Simulation summary

## triclinic TlS3Br [P-1]
r2SCAN+rVV10 results
mean Bader basin volume (Tl): 30.9 Å³
mean Bader basin volume (S): 25.4 Å³
mean Bader basin volume (Br): 35.5 Å³

## monoclinic K2Gd2Sb2Se9 [C2/m]
r2SCAN+rVV10 results
mean Bader basin volume (K): 20.9 Å³
mean Bader basin volume (Gd): 17.1 Å³
mean Bader basin volume (Sb): 23.2 Å³
mean Bader basin volume (Se): 32.6 Å³

## tetragonal CaAu4Cd2 [I4/mmm]
DFT (r2SCAN) results
mean Bader basin volume (Ca): 13.8 Å³
mean Bader basin volume (Au): 23.8 Å³
mean Bader basin volume (Cd): 16.6 Å³

## C16H6O8Pb2 [C2/m]
r2SCAN+rVV10 results
mean Bader basin volume (Pb): 25.9 Å³
mean Bader basin volume (H): 6.1 Å³
mean Bader basin volume (C): 8.4 Å³
mean Bader basin volume (O): 15.3 Å³

## monoclinic AgPtH2Cl8 [C2/m]
r2SCAN+rVV10 results
mean Bader basin volume (Ag): 16.9 Å³
mean Bader basin volume (Pt): 14.2 Å³
mean Bader basin volume (H): 3.3 Å³
mean Bader basin volume (Cl): 28.1 Å³

## trigonal Sr3Se2S [P-3m1]
r2SCAN+rVV10 results
mean Bader basin volume (Sr): 19.3 Å³
mean Bader basin volume (Se): 40.6 Å³
mean Bader basin volume (S): 36.9 Å³

## hexagonal YNiP [P-6m2]
DFT (r2SCAN) results
mean Bader basin volume (Y): 14.4 Å³
mean Bader basin volume (Ni): 15.3 Å³
mean Bader basin volume (P): 20.8 Å³

## rhombohedral Na4CeSc3Se8 [R-3m]
DFT (r2SCAN) results
mean Bader basin volume (Na): 9.6 Å³
mean Bader basin volume (Ce): 20.1 Å³
mean Bader basin volume (Sc): 11.1 Å³
mean Bader basin volume (Se): 37.1 Å³

## triclinic C16H15NO4 [P-1]
r2SCAN+rVV10 results
mean Bader basin volume (C): 9.4 Å³
mean Bader basin volume (H): 5.9 Å³
mean Bader basin volume (O): 15.5 Å³
mean Bader basin volume (N): 14.2 Å³

## monoclinic CsMn(SCN)3 [P2_1/c]
DFT (r2SCAN) results
mean Bader basin volume (Cs): 39.4 Å³
mean Bader basin volume (Mn): 11.0 Å³
mean Bader basin volume (C): 11.4 Å³
mean Bader basin volume (N): 19.4 Å³
mean Bader basin volume (S): 30.8 Å³

## tetragonal ZrNi5P [P4/mmm]
DFT (r2SCAN) results
mean Bader basin volume (Zr): 12.1 Å³
mean Bader basin volume (Ni): 12.3 Å³
mean Bader basin volume (P): 13.1 Å³

## Ba2GaSn6 [Fm-3m]
DFT (r2SCAN) results
mean Bader basin volume (Ba): 29.0 Å³
mean Bader basin volume (Ga): 21.9 Å³
mean Bader basin volume (Sn): 33.5 Å³